## NaBaIrH6 in F-43m
GGA-PBEsol results
calculated minimum direct energy gap: 3.148 eV

## HfSH2 in I4mm, on the lattice of HfSeH2
r²SCAN results
calculated minimum direct energy gap: 1.202 eV